Within r²SCAN, orthorhombic Cu4CaSr (Immm) is found to have a cell volume of 247.8 Å³ and a number of atoms in the cell of 12.

Within GGA-PBEsol, tetragonal Ga4P3As (P-4m2) is found to have a cell volume (8 atoms) of 165.6 Å³.

orthorhombic Pd2RbCsTe4 (C2221) was studied in r²SCAN, where its unit cell volume (64 atoms) equals 2385 Å³ and its volume per atom equals 37.27 Å³.

Within PET-OMat-S (machine-learned potential), trigonal VTi4TaC3 (P3m1) is found to have a unit cell volume of 116.7 Å³ and a number of formula units Z of 1.

Within GGA-PBEsol, hexagonal AlHf6SiC4 (P-6m2) is found to have a unit-cell volume (Z = 1) of 175.4 Å³.

monoclinic InCdCsP2 (C2/m) was studied in r²SCAN, where its volume of the unit cell (20 atoms) equals 620.3 Å³.

Within r²SCAN, RbAgSiF6 (P312) is found to have a unit-cell volume of 155.4 Å³ and a number of atoms in the cell of 9.

L12 Pd3Au was studied in r²SCAN, where its volume of the unit cell equals 62.38 Å³ and its number of atoms in the cell equals 4.

orthorhombic Pd3Y2Si2 (Pbam) was studied in r²SCAN, where its conventional cell volume equals 250.9 Å³ and its number of atoms in the cell equals 14.

rock-salt MgS (Fm-3m) was studied in PET-OMAD-S (machine-learned potential), where its cell volume V (8 atoms) equals 138.8 Å³.

rhombohedral Al2TeSe (R3m) was studied in rVV10, where its unit-cell volume (hexagonal axes) equals 345.3 Å³ and its number of atoms in the cell equals 12.

tetragonal Sn2NiCo (P4/mmm) was studied in PET-OMat-S (machine-learned potential), where its volume of the conventional unit cell equals 63.82 Å³ and its number of atoms in the cell equals 4.

monoclinic AgCo4 (C2) was studied in GGA-PBEsol, where its cell volume equals 235.4 Å³, its number of formula units Z equals 4 and its volume per atom equals 11.77 Å³.

Within r2SCAN+rVV10, trigonal BiCrMg2 (P-3m1) is found to have a unit-cell volume (Z = 20) of 1837 Å³.

CuAu-I AlGaAs2 was studied in MACE-MPA-0+D3(BJ) (machine-learned potential), where its volume of the conventional unit cell equals 91.42 Å³ and its number of formula units Z equals 1.

Within r²SCAN, hexagonal Pt3Mo (P63/mmc) is found to have a conventional cell volume of 122.0 Å³ and a number of atoms in the cell of 8.

Sb2Se3 (Pnma) was studied in PET-OMAD-S+D3(BJ) (machine-learned potential), where its unit cell volume equals 491.5 Å³ and its number of formula units Z equals 4.

hexagonal Pt6Ca2Si3 (P-62m) was studied in r²SCAN, where its volume of the conventional unit cell equals 193.1 Å³ and its number of formula units Z equals 1.

cubic BiTl (Pm-3m) was studied in r²SCAN, where its unit cell volume (Z = 1) equals 61.66 Å³ and its volume per atom equals 30.83 Å³.

chalcopyrite magnesium silicon arsenide (I-42d) was studied in HSE12, where its cell volume V equals 370.3 Å³ and its number of formula units Z equals 4.

Within r²SCAN, CaFe2P2 (I4/mmm) is found to have a unit-cell volume of 144.0 Å³ and a number of atoms in the cell of 10.

trigonal Ga2In2P3As (P3m1) was studied in GFN1-xTB (tight binding), where its unit cell volume equals 194.7 Å³ and its number of formula units Z equals 1.

YAl2N3 (C2/c) was studied in r²SCAN, where its cell volume equals 261.2 Å³, its number of atoms in the cell equals 24 and its volume per atom equals 10.88 Å³.

Within HSE, tetragonal GaPd2ZnSr (I-4m2) is found to have a unit cell volume (10 atoms) of 204.8 Å³.